First-principles data

intermetallic La2Pt4Ga3Sn (P-4m2) / r²SCAN / ω_p: 4.33 eV / rms Fermi velocity ⟨v_F²⟩^(1/2): 5.44 ×10⁵ m/s / ρλ: 14.9 ×10⁻¹⁶ Ω m² / smallest intraband plasma frequency: 2.78 eV / ω_p,max: 4.92 eV / electrical resistivity times electron mean free path (ρ·λ) for transport along the best axis: 11.5 ×10⁻¹⁶ Ω m²
In4PAsSb2 (R3m) / GAM / bulk modulus B: 36 GPa
intermetallic TiTaNi4 (P4/mmm) / r²SCAN / interband part of Im ε(ω) at a photon energy of 3 eV: 34 / interband part of Im ε(ω) at a photon energy of 5 eV: 12
TaSi7C8 (R3m), substitutional N impurity at the C site (site 7 of 8), 3.12% N substitution / GGA-PBEsol / density of states N(E) averaged over approximately E_F ± 0.4 eV: 0.135 states/eV per atom
PtGaAgZn (P4mm) / GGA-PBEsol / Drude plasma energy ħω_p averaged over directions: 7.899 eV / intraband plasma frequency ω_p (E ∥ ab): 8.096 eV / c-axis Drude plasma frequency: 7.489 eV / (ρλ)_avg over directions: 8.766 10⁻¹⁶ Ω m² / basal-plane ρλ: 8.317 10⁻¹⁶ Ω m² / ρ × λ parallel to the c axis: 9.828 10⁻¹⁶ Ω m²
niobium cobalt silicide Nb3Co2Si (Fd-3m) / r²SCAN / highest phonon frequency ω_max: 401 1/cm / average phonon frequency: 207 1/cm / first-moment Debye temperature: 396 K / maximum phonon gap width Δω_max: 19 1/cm / zero-point energy (ZPE): 38.4 meV per atom / isochoric specific heat capacity (298 K): 0.321 kJ/(kg K)
trigonal La2O3(01-11) with a hexagonal LiPd(10-10) overlayer / r2SCAN+rVV10 (remark: this method failed a lab check: work of separation) / work of separation (WoS): 1.27 J/m2
V2O3(SeO4)2 (C2/c), Li in an interstitial position / HSE / (1+/0) thermodynamic transition level above the valence band edge: 2.58 eV / (1+/0) thermodynamic transition level below the conduction band edge: 1.15 eV
Zr11TiPdIn3 (P4mm) / r²SCAN / density of states N(E) averaged over approximately E_F ± 0.4 eV: 1.007 states/eV per atom
intermetallic InCu2Sn4 (R-3m), +2% equibiaxial strain in (11-20) / GGA-PBEsol / frequency of the lowest Γ-point optical mode (negative values denote imaginary frequencies): 51.70 1/cm
intermetallic Rh3PtSn2 (Pmc2_1) / r²SCAN / mean Rh Bader volume: 16.4 Å3 / mean Pt Bader volume: 18.2 Å3 / mean Sn Bader volume: 14.4 Å3
Ba5As2OS (Cmc21), holes / r2SCAN + SOC (remark: The undoped crystal's own electrons and holes change the coefficient by 10 μV/K or more up to 10¹⁸ per cm³ at 900 K, and the second set's often at heavier doping and lower temperature too. Those values hang on the gap, and on giving electrons and holes the same relaxation time. r2SCAN usually makes a gap too narrow. HSE06 gives these bands a gap of 1.12 eV) / Seebeck coefficient at 900 K and a carrier concentration of 1e+18 cm⁻³: 372 uV/K / Seebeck coefficient at 900 K and a carrier concentration of 1e+19 cm⁻³: 376 uV/K / Seebeck coefficient at 900 K and a carrier concentration of 1e+20 cm⁻³: 193 uV/K / Seebeck coefficient at 900 K and a carrier concentration of 1e+21 cm⁻³: 73 uV/K
rhombohedral RbLuSe2(0001)/orthorhombic InPO4(010) heterointerface / r2SCAN+rVV10 with HSE06 band edges / valence band offset (RbLuSe2 relative to InPO4): 2.88 eV / conduction band offset (RbLuSe2 relative to InPO4): 1.01 eV
Y2CoNiB2N2 (P-4m2) / MACE-MPA-0 (machine-learned potential) / cell volume per atom: 11.4 Å³/atom
Zr3Ti3Ge2As (P-62m), (0001) biaxial strain, ε_∥ = +2%, ε_⊥ = 0 / GGA-PBEsol (remark: without LO-TO splitting) / highest-frequency Γ mode without LO–TO splitting: 295 1/cm
intermetallic V2Pd3 (I4/mmm), (103) surface, Pd-terminated, with V, Pd and V beneath / r²SCAN / site-projected magnetic moment of the outermost V atoms: 1.98 μ_B